Computed values

At the r2SCAN level, LaGaTeO6(10-12) surface (space group P-31c) (terminated by 2 O over 2 O and GaTe, from the bulk band edges) shows a surface EA of 3.46 eV.

According to r2SCAN, chalcopyrite lithium indium telluride(101) surface has a surface energy σ of 0.35 J m⁻².

At the PBEsol+D3(BJ) level, a neutral Sb vacancy (4-fold site) in RbMg4Sb3 (space group P4/mmm) (supercell size: 32 atoms) shows a largest local magnetic moment (spin contribution) of 0.027 Bohr magnetons.

At the r2SCAN+SOC level, IrBiAs (space group P2_1/c) (remark: The undoped crystal's own electrons and holes change the coefficient by 10 μV/K or more up to 10¹⁸ per cm³ at 300 K, up to 10²⁰ at 600 K and up to 10²⁰ at 900 K, and the second set's often at heavier doping and lower temperature too. Those values hang on the gap, and on giving electrons and holes the same relaxation time. r2SCAN usually makes a gap too narrow. HSE06 gives these bands a gap of 0.35 eV) shows an intrinsic Seebeck coefficient along the least conductive principal axis at 300 K of 0 μV K⁻¹, an intrinsic Seebeck coefficient along the least conductive principal axis at 600 K of 56 μV K⁻¹ and an intrinsic Seebeck coefficient along the least conductive principal axis at 900 K of 53 μV K⁻¹.

According to r2SCAN, BaZrGe2O7 (space group C2) has an upper limit of the energy barrier to polarisation reversal of 451 meV per atom, an upper limit of the intrinsic coercive field of 116 MV/cm and an energy of the nonpolar reference structure relative to the polar phase of 451 meV per atom.

At the QSGW level, rock-salt ZnO (space group Fm-3m) shows a computed direct gap E_g,dir of 4.870 eV. In experiments on ZnO (wurtzite, P63mc), the band gap is 3.4 eV (300 K).

At the r2SCAN+U level, Cr3Ti4(PO4)6 (space group P-1) shows a K/μ of 2.17, a v_l of 7.50 km s⁻¹, a shear sound velocity of 4.01 km s⁻¹, a Debye sound velocity v_D of 4.48 km s⁻¹, a Θ_D of 589 K and a κ_L,min of 1.7 W/(m K).

According to r2SCAN, Ba2Ag5Al3 (space group Ibam) has an electron occupation of the 5p subshell per barium atom of 6.0, a centroid of the occupied Ba 5p PDOS (E_F = 0) of -13.74 eV, an electron occupation of the 4d subshell per silver atom of 9.8, a centroid of the occupied Ag 4d PDOS (E_F = 0) of -5.18 eV, an electron occupation of the 3p subshell per aluminum atom of 2.7 and a centroid of the occupied Al 3p PDOS (E_F = 0) of -2.28 eV.

At the r2SCAN level, Rb3KCd2H8 (space group P-3m1) shows a splitting of the top two valence bands of 0.28 eV.

At the r2SCAN+rVV10 level, I4/m Nb5Se4(110) on Fm-3m CoSi2(111) shows a work of separation of 1.36 J m⁻², a d_min (film–substrate) of 2.40 Å and a contact potential difference Φ(Nb5Se4) − Φ(CoSi2) of -1.45 eV.

According to r2SCAN+rVV10 with HSE06 band edges, Ga on Se's site in BaGa2Se4 (space group Cccm) (site 8k at 0.25 0.25 0.16) (remark: further charges may be stable) has a (+3/+2) CTL above the VBM of 0.53 eV, a (+3/+2) CTL below the CBM of 2.28 eV, a (+2/+1) CTL above the VBM of 0.55 eV, a (+2/+1) CTL below the CBM of 2.26 eV, a (+1/0) CTL above the VBM of 1.85 eV and a (+1/0) CTL below the CBM of 0.96 eV.

According to HSE06, Sn impurity on a mixed (Ge,Si) site at the interface between C49-TiSi2(010) and Si0.5Ge0.5(001) (1.62·10¹⁴ at./cm²) (remark: an idealized interface; the same calculation in r2SCAN failed its lab check) has a dopant energy on the Si sublattice deep inside Si0.5Ge0.5, relative to the primary interface site of 0.29 eV, a ΔE vs. main interface site (Si site, 3rd atomic layer of Si0.5Ge0.5) of 0.12 eV, an energy on the Ge site in the first atomic layer of Si0.5Ge0.5 relative to the main interface site of 0.01 eV, an energy on the Si site in the first atomic layer of Si0.5Ge0.5 relative to the main interface site of 0.00 eV and an E(X_Si, bulk C49-TiSi2) − E(main interface site) of 1.40 eV.

According to HSE06, CH3ClN4O4 (space group P2_1/c) has a computed E_g (direct) of 6.27 eV and a computed band gap including spin-orbit coupling of 6.23 eV.

According to r2SCAN, BaPtSn3 (space group I4mm) has an unscreened plasma frequency of 4.11 eV, a root mean square (RMS) electron velocity on the Fermi surface of 7.23 ×10⁵ m/s, a resistivity–mean free path product (ρλ) of 22.5 ×10⁻¹⁶ Ω m², a smallest principal plasma frequency of 3.71 eV, a maximum plasma frequency of 4.29 eV and a resistivity–mean free path product along the best axis of 21.3 ×10⁻¹⁶ Ω m².

At the r2SCAN with HSE06 band edges level, a La substitutional on Ga in GaN (gallium nitride) shows a luminescence band width at 300 K for capture of an electron by the defect with charge +1 of 0.42 eV.

According to r2SCAN, Fe2NiPt9 (space group P4/mmm) has an asymmetry parameter η of the Fe EFG tensor of 0.00, a principal component of the electric field gradient at the nickel site of -9.78 ×10²¹ V/m², an asymmetry parameter η of the Ni EFG tensor of 0.00, a magnitude of e²qQ/h at the Ni site of 38.3 MHz and a highest nuclear quadrupole resonance frequency of nickel of 19.2 MHz.